## Fe<sub>4</sub>IrCoSi<sub>2</sub> (iron iridium cobalt silicide) (#115)
HSE06 results
density of states N(E) averaged over approximately E<sub>F</sub> ± 0.4 eV: 0.226 states/eV per atom
spin polarization around the Fermi energy: 26.00 %
highest spin magnetic moment among all atomic sites: 3.172 μ_B

## Cd12Zn4TeSe15 (R3m)
r2SCAN+rVV10 results
G: 17 GPa
Young's modulus: 47 GPa

## MnNiRuGe (manganese nickel ruthenium germanide) (#216)
r²SCAN results
3d-projected local density of states at the Fermi level per eV per manganese atom: 0.15
3d-projected local density of states at the Fermi level per eV per nickel atom: 0.11
4d-projected local density of states at the Fermi level per eV per ruthenium atom: 0.51
4s-projected local density of states at the Fermi level per eV per germanium atom: 0.019
4p-projected local density of states at the Fermi level per eV per germanium atom: 0.16

## NaAg<sub>3</sub>TiTe<sub>4</sub> (sodium silver titanium telluride) (#215)
the study of doping limits (r2SCAN+rVV10, against HSE06's band edges) results
n-type doping limit below the CBM: 1.07 eV
E<sub>F</sub> − E<sub>V</sub> at the p-type doping limit: 0.00 eV
lesser of the p-type doping limit above E<sub>V</sub> and the n-type doping limit below E<sub>C</sub>: 0.00 eV

## Ti-Rh-Pt compound Ti<sub>4</sub>RhPt<sub>3</sub> (#6)
r²SCAN results
remark: metallic, and in good metals electrons carry most of the heat
bulk-to-shear modulus ratio: 2.92
longitudinal sound velocity: 4.80 km s⁻¹
transverse sound velocity: 2.33 km s⁻¹
average sound velocity: 2.61 km s⁻¹
Debye temperature: 310 K
minimum lattice contribution to the thermal conductivity: 0.83 W/mK

## Y-Cu-Zn compound Y<sub>3</sub>Cu<sub>2</sub>Zn<sub>4</sub> (#12)
r²SCAN results
stiffness coefficient c<sub>44</sub>: 32.0 GPa
stiffness coefficient c<sub>55</sub>: 23.2 GPa
stiffness coefficient c<sub>66</sub>: 32.3 GPa
stiffness coefficient c<sub>15</sub>: -12.7 GPa
stiffness coefficient c<sub>25</sub>: -4.2 GPa
stiffness coefficient c<sub>35</sub>: -18.6 GPa

## Ca<sub>3</sub>MgSe<sub>4</sub> (calcium magnesium selenide) (#221)
r2SCANh results
magnetic moment per atom: 0.00 Bohr magnetons per atom

## Na<sub>6</sub>ZnS<sub>4</sub> (sodium zinc sulfide) (#186)
r²SCAN results
average Na Bader charge: 0.84 e
average Zn Bader charge: 0.86 e
average S Bader charge: -1.48 e

## film of GaSe(0001) [P6<sub>3</sub>/mmc] on CuInS<sub>2</sub>(101)
r2SCAN+rVV10 results
work of separation: 0.209 J/m2
shortest distance across the interface: 3.32 Å
potential step due to the interface dipole: -0.0529 eV

## a-Al<sub>0.5</sub>La<sub>0.5</sub>O<sub>1.29</sub>N<sub>0.14</sub> on GaN
r2SCAN with hybrid band edges results
remark: a learned potential made the glass; this method failed a lab check: barrier for electrons
conduction-edge offset (barrier for electrons): 2.15 eV

## La-Ag-Al compound La<sub>3</sub>Ag<sub>5</sub>Al<sub>6</sub> (#59)
r²SCAN results
average La Bader charge: 1.39 e
average Ag Bader charge: -1.36 e
average Al Bader charge: 0.44 e

## MoSi<sub>2</sub>(001)/Si<sub>2</sub>CN<sub>4</sub>(100) Schottky contact
r2SCAN+rVV10 with HSE06 band edges results
remark: this method failed a lab check: a barrier's change between two metals on one substrate
electron barrier height: 2.98 eV
hole barrier height: 2.79 eV

## BaCu(CO<sub>3</sub>)F<sub>2</sub> (#57)
r²SCAN results
remark: without LO-TO splitting
top zone-centre optical mode: 1564 cm⁻¹

## Mg-Hf-Ni compound Mg<sub>3</sub>HfNi<sub>8</sub> (#160)
r²SCAN results
G: 74 GPa
Young's modulus: 190 GPa

## TiS<sub>3</sub> (titanium sulfide) (#11), P incorporated on the S sublattice, 2e site (0.03, 0.25, 0.82)
r2SCAN+rVV10 with HSE06 band edges results
luminescence band width at 300 K for capture of an electron by the defect with charge 0: 0.28 eV

## Rh-Ni-Cu-Al compound RhNiCuAl<sub>3</sub> (#99)
r²SCAN results
density of states N(E) averaged over approximately E<sub>F</sub> ± 0.2 eV: 0.285 states/eV per atom

## Sr2Pd9Al16 (Immm)
r²SCAN results
strontium electric field gradient (V<sub>zz</sub>): -3.45 ×10²¹ V/m²
EFG asymmetry (Sr): 0.17
absolute value of the nuclear quadrupole coupling constant of strontium: 25.4 MHz
highest-frequency Sr NQR line: 4.22 MHz

## C<sub>7</sub>H<sub>7</sub>BrN<sub>2</sub>S (#2)
r2SCAN+rVV10 results
number of electrons in occupied 3p states per S atom: 4.4
centroid of the occupied S 3p PDOS (E<sub>VBM</sub> = 0): -1.17 eV
number of electrons in occupied 4p states per Br atom: 5.0
centroid of the occupied Br 4p PDOS (E<sub>VBM</sub> = 0): -2.67 eV

## Rb2PuF6 (P-3m1)
r2SCAN+U results
rubidium electric field gradient (V<sub>zz</sub>): -3.68 ×10²¹ V/m²
EFG asymmetry (Rb): 0.04
absolute value of the nuclear quadrupole coupling constant of rubidium: 11.9 MHz
highest-frequency Rb NQR line: 5.95 MHz
fluorine electric field gradient (V<sub>zz</sub>): 3.60 ×10²¹ V/m²
EFG asymmetry (F): 0.18

## Li<sub>2</sub>BaCaP<sub>2</sub> (lithium barium calcium phosphide) (#164), (11-20) facet, 11.0 Å thick
r2SCAN+SOC results
remark: doubtful: it includes the strain energy of another functional's geometry
surface energy: 0.78 J/m2

## Mg<sub>2</sub>NiWO<sub>6</sub> (magnesium nickel tungsten oxide) (#146), 300 K
r2SCAN+U results
phononic part of the thermal conductivity: 7.1 W/mK
κ<sub>L</sub> (isotopically pure): 7.1 W/mK
phonon thermal conductivity for a grain size of 100 nm: 4.1 W/mK
phonon thermal diffusivity D<sub>ph</sub>: 2.4 mm²/s
volumetric heat capacity at constant volume: 2.96 MJ/(m³ K)
heat-capacity-weighted relative anharmonic linewidth (% of phonon frequency): 1.9

## La-Rh-Pd compound La<sub>4</sub>Rh<sub>2</sub>Pd<sub>5</sub> (#10)
r²SCAN results
small-sphere absorption in water over the 400–700 nm range: 13 μm²/μm³
small-sphere absorption in water over the 700–1350 nm range: 5.5 μm²/μm³

## Ca<sub>3</sub>ScTa<sub>3</sub>N<sub>8</sub> (calcium scandium tantalum nitride) (#166)
r²SCAN results
E(VB) − E(VB−1): 0.00 eV

## Mn<sub>4</sub>GeC<sub>2</sub>As (#187)
r²SCAN results
G: 76.1 GPa
Young's modulus: 196 GPa
Poisson coefficient: 0.29
density ρ: 7.10 g/cm3
bulk modulus of elasticity: 153 GPa
universal anisotropic index: 0.10